Simulation summary

Crystal  Space group  Method  κL (Slack, 300 K) [W m-1 K-1]
ZnGaGeN3  P21  Slack's formula on r²SCAN's elastic constants  11.1